Computed values

r2SCAN with HSE06 band edges predicts that interstitial H in SrGaAlS4 (P4/nbm) (in the growth that favours it most) has a formation energy at the VBM for charge state +1 of -0.22 eV, a formation energy at the VBM for charge state 0 of 2.81 eV and a formation energy at the VBM for charge state -1 of 4.96 eV.
r2SCAN with HSE06 band edges gives a missing fluorine atom (V_F) in LiSbF6 (lithium hexafluoroantimonate) (R-3) (growth conditions most conducive to defect formation) a formation energy at the VBM for charge state +1 of -3.02 eV, a formation energy at the VBM for charge state 0 of 1.52 eV and a formation energy at the VBM for charge state -1 of 7.31 eV.
r2SCAN+rVV10 with HSE06 band edges gives a hydrogen interstitial defect (H_i) in BaAu2SnS4 (C2221) (growth conditions most conducive to defect formation) a formation energy at the VBM for charge state +1 of 0.95 eV, a formation energy at the VBM for charge state 0 of 1.75 eV and a formation energy at the VBM for charge state -1 of 2.81 eV.
r2SCAN+rVV10 with HSE06 band edges predicts that substitutional fluorine on the selenium site (F_Se) in SbAsTeSe2 (R3m) (at (0, 0, 0.39) on Wyckoff site 3a, growth optimized to form this defect) has a formation energy at the VBM for charge state +1 of 0.57 eV, a formation energy at the VBM for charge state 0 of 1.06 eV and a formation energy at the VBM for charge state -1 of 1.68 eV.
r2SCAN with HSE06 band edges predicts that an aluminum self-interstitial (Al_i) in LaAlO3 (lanthanum aluminate) (Cmcm) (growth conditions most conducive to defect formation) (remark: further charges may be stable) has a formation energy at the VBM for charge state +3 of -10.19 eV, a formation energy at the VBM for charge state +2 of -5.67 eV and a formation energy at the VBM for charge state +1 of -1.44 eV.
r2SCAN with HSE06 band edges predicts that substitutional titanium on the tantalum site (Ti_Ta) in SrLaMgTaO6 (Pc) (growth conditions most conducive to defect formation) has a formation energy at the VBM for charge state +1 of 0.41 eV, a formation energy at the VBM for charge state 0 of 1.25 eV, a formation energy at the VBM for charge state -1 of 2.45 eV and a formation energy at the VBM for charge state -2 of 7.62 eV.
r2SCAN with HSE06 band edges gives interstitial La in La3GaO6 (Cmc21) (in the growth that favours it most) a formation energy at the VBM for charge state +3 of -4.83 eV, a formation energy at the VBM for charge state +2 of -1.41 eV, a formation energy at the VBM for charge state +1 of 1.08 eV, a formation energy at the VBM for charge state 0 of 5.81 eV and a formation energy at the VBM for charge state -1 of 10.26 eV.
r2SCAN+rVV10 with HSE06 band edges predicts that H vacancy in Be(H2PO2)2 (P41212) (site 8b at 0.01 0.16 0.19, in equilibrium with the phases into which the crystal would decompose) has a formation energy at the VBM for charge state +1 of -2.11 eV, a formation energy at the VBM for charge state 0 of 2.17 eV and a formation energy at the VBM for charge state -1 of 5.89 eV.